Calculated properties

Crystal, Symmetry, Case, Functional, Remark, Result
Sc4Pd3Au2, C2/m, -, r2SCAN meta-GGA, -, first-neighbor distance r(Sc–Pd) 2.63 angstrom; first-neighbor distance r(Sc–Au) 2.79 angstrom
C10H18N2O7, Pc, "(010) facet, outermost layer half a plane of H, subsurface HO (out of CHO), H (out of CH), CH, CH (out of CH2), C (out of CH3), H, O, C (out of CON), ON (out of CON), 3 H (out of CH3), H (out of CH2), C (out of CH), C (out of CHO), H, half a plane of H and H, from the bulk band edges", r²SCAN+rVV10, -, conduction band minimum below the vacuum level 1.42 eV
Ca2AcUS6, R3, -, r²SCAN+rVV10 shifted to the HSE06 gap, -, refractive index in the long-wavelength limit 2.28; optical permittivity ε_opt 5.20; 589 nm refractive index 2.41; double refraction at long wavelengths 0.003; optical birefringence at 589 nm 0.003; V_d 12
CuTaWO7, P21/c, -, r²SCAN+rVV10, -, calculated density 8.11 g/cc; ΔE vs. competing phases 97 meV atom⁻¹; energy of cohesion 6.18 eV atom⁻¹
ScHfCo4, F-43m, -, r2SCAN meta-GGA, -, d_NN(Co–Co) 2.43 angstrom; first-neighbor distance r(Hf–Co) 2.85 angstrom; first-neighbor distance r(Sc–Co) 2.85 angstrom
Zn3InGaO6, R3m, "Al(Zn) center, site 3a at 0 0 0.12", r²SCAN with HSE06 band edges, further charges may be stable, (+1/0) defect level above the top of the valence band 2.77 eV; (+1/0) defect level below the bottom of the conduction band 0.03 eV
TbCo3B2, P6/mmm, -, r2SCAN meta-GGA, 4f moments left out, d(log moment)/d(log volume) 3.08; B 207 GPa
GaIn2BP4, Pm, -, r2SCAN meta-GGA, without LO-TO splitting, ω_max(Γ) 654 1/cm
Ba5SrS6, C2/m, -, r²SCAN+rVV10, -, stiffness coefficient c44 36.8 GPa; stiffness coefficient c55 36.8 GPa; stiffness coefficient c66 28.1 GPa; stiffness coefficient c15 -12.2 GPa; stiffness coefficient c25 12.2 GPa; stiffness coefficient c35 0.0 GPa
Cu2CdSnS2Te2, Fmm2, at 2 GPa, SG4, -, density of states N(E) averaged over approximately E_F ± 0.2 eV 0.062 states/eV per atom
Mg2CdTe3, Cc, holes, HSE06 + spin-orbit coupling, -, maximum power factor per unit relaxation time (PF/τ) at 300 K 7.4 ×10¹⁰ W/(m K² s); maximum power factor per unit relaxation time (PF/τ) at 600 K 21 ×10¹⁰ W/(m K² s); maximum power factor per unit relaxation time (PF/τ) at 900 K 33 ×10¹⁰ W/(m K² s)
Sc2Mg3Al3, P-6m2, -, r2SCAN meta-GGA, -, absolute value of the nuclear quadrupole coupling constant of aluminum 6.97 MHz; highest-frequency Al NQR line 1.98 MHz
LiYS2, P-3m1, -, DFT (PBEsol), without LO-TO splitting, ω_max(Γ) 380 1/cm
AgZnCo4Se8, F-43m, -, r2SCAN meta-GGA, -, stiffness coefficient c11 132 GPa; stiffness coefficient c12 74.1 GPa; stiffness coefficient c44 30.0 GPa
1T-PtS2, -, H(i) center, r²SCAN+rVV10 with HSE06 band edges, further charges may be stable, (+1/-1) defect level above the top of the valence band 0.84 eV; (+1/-1) defect level below the bottom of the conduction band 0.38 eV
La2OBr2, P-3m1, -, r²SCAN+rVV10, -, bulk modulus B_0 36 GPa
HgAsO3, P-31m, -, r²SCAN+rVV10, -, formation energy from the elements -1.09 eV atom⁻¹
SrRh6GeSb3, P-6m2, -, r2SCAN meta-GGA, -, maximum ρλ over the transport axes 24.1 ×10⁻¹⁶ Ω m²
KCu3Te2, C2/m, -, r2SCAN meta-GGA, -, b-axis hole effective mass 0.15 m0; hole mass 10° off the a-axis 3.0 m0; effective mass of holes at 10° to the ab-plane normal 12 m0
TeSe3O, P1, -, HSE06 hybrid DFT, -, computed smallest valence-to-conduction band gap at the same k-point 1.961 eV; hole effective mass m_h* harmonically averaged over directions 0.710 m0
farringtonite (Mg3(PO4)2), -, -, HSEsol, -, computed E_gap 7.10 eV
film of HfN on Si(100), -, -, r2SCAN meta-GGA, -, specific interface energy γ_i 1.31 J m⁻²
o-HfO2, Pca21, Al(Hf)-Ta(Hf) pair, PBE0, some electrons of Al_Hf–Ta_Hf(-3) may be the host's own; some electrons of Al_Hf–Ta_Hf(-4) may be the host's own; Al_Hf–Ta_Hf(-4) may not be converged, (-3/-4) defect level above the top of the valence band 5.76 eV
Cd2TeI2, R-3m, -, DD-RSH-CAM with spin-orbit coupling, -, computed E_gap 0.91 eV
MgGaTe3, P21/m, -, r²SCAN+rVV10, -, interband part of Im ε(ω) at a photon energy of 0.5 eV 4.3; interband part of Im ε(ω) at a photon energy of 0.75 eV 0.92; interband part of Im ε(ω) at a photon energy of 1 eV 0.48; interband part of Im ε(ω) at a photon energy of 1.25 eV 0.64; interband part of Im ε(ω) at a photon energy of 1.5 eV 0.89; interband part of Im ε(ω) at a photon energy of 2 eV 1.2
BaSr3S4, Cmmm, at 600 K, r²SCAN+rVV10, -, phonon thermal conductivity in the a direction inside one 100 nm grain 2.1 W/(m·K); lattice thermal conductivity κ_L of an individual 100 nm crystallite along the b axis 1.9 W/(m·K); c-axis κ_ph within one 100 nm crystallite 2.4 W/(m·K)
CsCl-type YCu, -, -, r2SCAN meta-GGA, -, cell volume per atom 20.8 Å³ per atom
BaRu(BO3)2, R-3, -, r2SCAN meta-GGA, -, cell volume per atom 12.4 Å³ per atom
RhIr8, I4/mmm, -, r2SCAN meta-GGA, -, net magnetic moment μ 0.00 Bohr magnetons per atom
CaFe3(CO3)4, R3, -, r²SCAN+U, -, net magnetic moment μ 0.00 Bohr magnetons per atom
tetragonal AlInP2(112) [zincblende (110)]/tetragonal Sr4P2O(001) junction, -, -, r²SCAN+rVV10, -, work of separation W_sep 0.871 J m⁻²; minimum interfacial distance 2.24 angstrom; potential step due to the interface dipole 1.95 eV
MgMoB4, P6/mmm, -, r2SCAN meta-GGA, -, CIELAB lightness L* 74; a* value -1; b* 2; chroma C* 2